Zn3BeSe4 [P-43m], Zn on Be's site, in the growth that favours it most; r2SCAN with HSE06 band edges; defect formation energy with EF halfway between the VBM and CBM: -0.10 eV
C₉H₇NO₄Zn [C2/c], Cl at the O position (Cl_O), Wyckoff site 8f, x = 0.06, y = 0.1, z = 0.57, chemical potentials fixed by the decomposition phases; r2SCAN+rVV10 with HSE06 band edges (remark: further charges may be stable); defect formation energy with EF halfway between the VBM and CBM: 2.69 eV
Zn4BeS5 [I-4m2], interstitial H, in the growth that favours it most; r2SCAN with HSE06 band edges; defect formation energy with EF halfway between the VBM and CBM: 2.37 eV
rock-salt BaSe [Fm-3m], interstitial H, in the growth that favours it most; r2SCAN+rVV10 with HSE06 band edges; defect formation energy with EF halfway between the VBM and CBM: 1.71 eV
ZrSnF₆ [P2/c], interstitial Sn (Snᵢ), at the chemical potential limit most favorable to the defect; r2SCAN+rVV10 with HSE06 band edges; defect formation energy with EF halfway between the VBM and CBM: 2.16 eV
ZnTe [F-43m], Cu at the Zn position (Cu_Zn), at the chemical potential limit most favorable to the defect; r2SCAN+rVV10 with HSE06 band edges; defect formation energy with EF halfway between the VBM and CBM: -0.25 eV
MgCd2Te3 [Cc], Mg on Cd's site, site 4a at 0.0 0.42 0.0, in the growth that favours it most; r2SCAN+rVV10 with HSE06 band edges; defect formation energy with EF halfway between the VBM and CBM: 0.01 eV
Ba2MgC6O6N6 [R-3], N on O's site, in equilibrium with the phases into which the crystal would decompose; r2SCAN with HSE06 band edges; defect formation energy with EF halfway between the VBM and CBM: 1.64 eV
Zn2Sn2As3N [C2], N vacancy, in equilibrium with the phases into which the crystal would decompose; r2SCAN with HSE06 band edges (remark: further charges may be stable); defect formation energy with EF halfway between the VBM and CBM: 0.25 eV
Ca₄Al₂Si₂O₁₁ [C2], Ca vacancy (V_Ca), 2a site (0, 0, 0), most favorable growth conditions for the defect; r2SCAN with HSE06 band edges (remark: further charges may be stable); defect formation energy with EF halfway between the VBM and CBM: -1.39 eV
P₂Te₂O₉ [Cc], O vacancy (V_O), 4a site (0.07, 0.09, 0.17), most favorable growth conditions for the defect; r2SCAN with HSE06 band edges; defect formation energy with EF halfway between the VBM and CBM: 1.81 eV
α-NaFeO2-type SrHfN2 [R-3m], Eu on Sr's site, in the growth that favours it most; r2SCAN with HSE06 band edges; defect formation energy with EF halfway between the VBM and CBM: -0.15 eV
Bi3GaS6 [Cmc21], Sn on Bi's site, site 8b at 0.19 0.4 0.07, in the growth that favours it most; r2SCAN+rVV10 with HSE06 band edges; defect formation energy with EF halfway between the VBM and CBM: 0.61 eV
Mg₃WO₆ [R-3], Mn at the Mg position (Mn_Mg), at the chemical potential limit most favorable to the defect; r2SCAN with HSE06 band edges (remark: further charges may be stable); defect formation energy with EF halfway between the VBM and CBM: -0.37 eV
CdZnSe₂ [P-4m2], F at the Se position (F_Se), at the chemical potential limit most favorable to the defect; r2SCAN+rVV10 with HSE06 band edges; defect formation energy with EF halfway between the VBM and CBM: 1.08 eV
TbHo₃S₆ [P2₁/m], Cl at the S position (Cl_S), at (0.81, 0.25, 0.25), Wyckoff 2e, for the growth condition that minimizes the defect's E_f; r2SCAN with HSE06 band edges; defect formation energy with EF halfway between the VBM and CBM: -0.68 eV